Crystal & Space group & Theory & Result \\
\hline
SrGaB2S3O3 & P1 & LDA & unit cell volume 147.3 Å³; number of atoms in the cell 10 \\
Cd1 Li1 Mg1 Pd1 & F$\bar{4}$3m & PBE & unit cell volume 275.4 Å³; number of atoms in the cell 16; volume per atom 17.21 Å³ \\
La1 O2 Zn1 & Amm2 & r2SCAN & unit cell volume (Z = 40) 2338 Å³ \\
Al2 N1 P1 & P3m1 & PBEsol & volume of the unit cell (Z = 2) 119.7 Å³ \\
half-Heusler ZrNiSn & - & HSE06 & volume of the conventional unit cell 226.4 Å³; number of atoms in the cell 12 \\
Al1 Co6 Mg3 Si2 & Immm & PBEsol & cell volume 275.0 Å³; number of atoms in the cell 24 \\
Hg1 Mg1 S2 & Pmc2$_1$ & PBEsol & cell volume 191.4 Å³; number of formula units Z 2 \\
Co1 Pd1 & Pmma & PBEsol & unit cell volume 50.69 Å³; number of formula units Z 2 \\
C$_4$H$_{15}$B$_{11}$Br$_6$Si & P$\bar{1}$ & r²SCAN+rVV10 & unit cell volume 973.4 Å³; number of atoms in the cell 74 \\
Al3InAs4 & P-43m & PBE & unit cell volume 199.1 Å³; number of formula units Z 1 \\
Ga5 In1 Pt2 Zr8 & I4/mmm & HSE06 & cell volume (32 atoms) 604.1 Å³ \\
B2 Ba1 O7 Sb2 & P6$_3$/m & r²SCAN+rVV10 & unit cell volume (72 atoms) 976.3 Å³ \\
In1 Li3 O2 & R$\bar{3}$m & PBE & volume of the unit cell (hexagonal axes) 283.0 Å³; number of atoms in the cell 18; volume per atom 15.72 Å³ \\
Mn1 Pd4 Sc3 & P4/mmm & PBEsol & cell volume 133.1 Å³; number of atoms in the cell 8 \\
K1 Nd1 O2 & R$\bar{3}$m & r2SCAN & unit-cell volume (hexagonal axes, Z = 3) 212.6 Å³ \\
Sc2O3 & P-3m1 & PBEsol & conventional cell volume 54.33 Å³; number of formula units Z 1 \\
O1 S1 Ti2 & P6$_3$/mmc & PBE & cell volume V 97.44 Å³; number of atoms in the cell 8 \\
rhombohedral GaF$_3$ & - & optB88-vdW & cell volume V (hexagonal axes) 277.4 Å³; number of formula units Z 6 \\
rhombohedral Sb & - & PBE & conventional cell volume (hexagonal axes, 6 atoms) 189.2 Å³; volume per atom 31.54 Å³ \\
S1 Sn1 Te2 Tl2 & P3m1 & PBEsol & unit cell volume 171.5 Å³; number of formula units Z 1; volume per atom 28.58 Å³ \\
Na2 Sn3 Zn1 & Pmc2$_1$ & r2SCAN & conventional cell volume (Z = 2) 298.1 Å³ \\
InGa2AsTe2Se & Pmm2 & r²SCAN+rVV10 & cell volume V (7 atoms) 203.6 Å³ \\
Cu1 In2 Pt3 & P$\bar{3}$m1 & HISS & unit cell volume 100.2 Å³; number of formula units Z 1 \\
Ag1 K3 & Pm$\bar{3}$m & RPBE & unit cell volume (Z = 1) 213.5 Å³ \\